DFT results

## CoCrB2O6 (C2/c, No. 15)
r²SCAN+U results
remark: without scattering by spins
lattice thermal conductivity along a at 300 K by the Boltzmann equation in r2SCAN+U: 30.45 W/(m K)
lattice thermal conductivity along b at 300 K by the Boltzmann equation in r2SCAN+U: 32.76 W/(m K)
lattice thermal conductivity along c at 300 K by the Boltzmann equation in r2SCAN+U: 40.61 W/(m K)
lattice thermal conductivity in its best direction at 300 K by the Boltzmann equation in r2SCAN+U: 40.79 W/(m K)
mean lattice thermal conductivity with one isotope of each element at 300 K by the Boltzmann equation in r2SCAN+U: 34.62 W/(m K)

## Ba3SrMo4O16 (P1, No. 1)
r²SCAN+U results
lattice thermal conductivity along a at 300 K by the Boltzmann equation in r2SCAN+U: 2.16 W/(m K)
lattice thermal conductivity along b at 300 K by the Boltzmann equation in r2SCAN+U: 1.86 W/(m K)
lattice thermal conductivity along c at 300 K by the Boltzmann equation in r2SCAN+U: 1.92 W/(m K)
lattice thermal conductivity in its best direction at 300 K by the Boltzmann equation in r2SCAN+U: 2.17 W/(m K)
free path beyond which half of the heat is carried at 300 K by the Boltzmann equation in r2SCAN+U: 17.5 nm
mean lattice thermal conductivity with one isotope of each element at 300 K by the Boltzmann equation in r2SCAN+U: 1.98 W/(m K)

## MnTiO3 (R3c)
r²SCAN+U results
remark: without scattering by spins
lattice thermal conductivity along a at 300 K by the Boltzmann equation in r2SCAN+U: 7.55 W/(m K)
lattice thermal conductivity along b at 300 K by the Boltzmann equation in r2SCAN+U: 7.55 W/(m K)
lattice thermal conductivity along c at 300 K by the Boltzmann equation in r2SCAN+U: 7.40 W/(m K)
lattice thermal conductivity in its best direction at 300 K by the Boltzmann equation in r2SCAN+U: 7.55 W/(m K)
mean lattice thermal conductivity with one isotope of each element at 300 K by the Boltzmann equation in r2SCAN+U: 7.51 W/(m K)

## Cu3O2(BO3) (P21/c, No. 14)
r²SCAN+U results
remark: without scattering by spins
lattice thermal conductivity along a at 300 K by the Boltzmann equation in r2SCAN+U: 4.15 W/(m K)
lattice thermal conductivity along b at 300 K by the Boltzmann equation in r2SCAN+U: 5.05 W/(m K)
lattice thermal conductivity along c at 300 K by the Boltzmann equation in r2SCAN+U: 5.40 W/(m K)
lattice thermal conductivity in its best direction at 300 K by the Boltzmann equation in r2SCAN+U: 5.95 W/(m K)
mean lattice thermal conductivity with one isotope of each element at 300 K by the Boltzmann equation in r2SCAN+U: 4.94 W/(m K)